DFT results

[r2SCAN] GaCuPt3 in C2/c, No. 15: G-modulus = 45.6 GPa, modulus of elasticity = 128 GPa, transverse contraction ratio = 0.40, D_calc = 16.7 g/cm^3, bulk modulus under hydrostatic loading = 213 GPa, elastic anisotropy (universal index) = 9.2
[r²SCAN+rVV10] Sr2CeO4 (distrontium cerate) in Pbam, No. 55: G-modulus = 51 GPa, modulus of elasticity = 132 GPa
[r²SCAN+rVV10] MnMgF5 in P-1, No. 2: G-modulus = 38 GPa, modulus of elasticity = 95 GPa
[r²SCAN+U] CrMgSF5 in P1, No. 1: G-modulus = 4.5 GPa, modulus of elasticity = 12.2 GPa, transverse contraction ratio = 0.34, D_calc = 2.33 g/cm^3, bulk modulus under hydrostatic loading = 7.4 GPa, elastic anisotropy (universal index) = 11
[r2SCAN] AuAg5Mg6 in Cmmm, No. 65: G-modulus = 32.6 GPa, modulus of elasticity = 85.2 GPa, transverse contraction ratio = 0.31, D_calc = 6.81 g/cm^3, bulk modulus under hydrostatic loading = 73.7 GPa, elastic anisotropy (universal index) = 2.5
[r2SCAN] InZnAu6 in P4/mmm, No. 123: G-modulus = 10.5 GPa, modulus of elasticity = 30.7 GPa, transverse contraction ratio = 0.46, D_calc = 16.1 g/cm^3, bulk modulus under hydrostatic loading = 135 GPa, elastic anisotropy (universal index) = 3.9
[r2SCAN] FeScSi in Pnma, No. 62: G-modulus = 70 GPa, modulus of elasticity = 173 GPa
[r²SCAN+U] InMoO4 in Cmmm: G-modulus = 88.2 GPa, modulus of elasticity = 232 GPa, transverse contraction ratio = 0.31, D_calc = 6.31 g/cm^3, bulk modulus under hydrostatic loading = 205 GPa, elastic anisotropy (universal index) = 1.8
[r²SCAN+rVV10] WCoTe4 in P21/m, No. 11: G-modulus = 22 GPa, modulus of elasticity = 57 GPa
[r2SCAN] B2 CoFe: G-modulus = 119 GPa, modulus of elasticity = 297 GPa
[r²SCAN+rVV10] AmI2 (americium(II) iodide) in P21/c, No. 14: G-modulus = 10.9 GPa, modulus of elasticity = 27.8 GPa, transverse contraction ratio = 0.27, D_calc = 7.06 g/cm^3, bulk modulus under hydrostatic loading = 18.9 GPa, elastic anisotropy (universal index) = 1.6; vs experimental value: density 6.6 g/cm³ (EuI2 type)
[r2SCAN] FeLuH5 in Cmcm, No. 63: G-modulus = 58.1 GPa, modulus of elasticity = 145 GPa, transverse contraction ratio = 0.25, D_calc = 7.64 g/cm^3, bulk modulus under hydrostatic loading = 93.6 GPa, elastic anisotropy (universal index) = 0.44
[r²SCAN+U] LiPdCrO4 in Imma: G-modulus = 64 GPa, modulus of elasticity = 164 GPa
[r²SCAN+U] NiMgLa2O6 in R-3, No. 148: G-modulus = 76.4 GPa, modulus of elasticity = 199 GPa, transverse contraction ratio = 0.30, D_calc = 6.65 g/cm^3, bulk modulus under hydrostatic loading = 168 GPa, elastic anisotropy (universal index) = 0.56
[r2SCAN] Fe2SrOSe2 in Pmmn, No. 59: G-modulus = 26.3 GPa, modulus of elasticity = 67.5 GPa, transverse contraction ratio = 0.28, D_calc = 4.98 g/cm^3, bulk modulus under hydrostatic loading = 52.1 GPa, elastic anisotropy (universal index) = 0.08
[r2SCAN] Zn2Pt3V in P4/mmm, No. 123: G-modulus = 85.5 GPa, modulus of elasticity = 225 GPa, transverse contraction ratio = 0.31, D_calc = 14.9 g/cm^3, bulk modulus under hydrostatic loading = 201 GPa, elastic anisotropy (universal index) = 0.62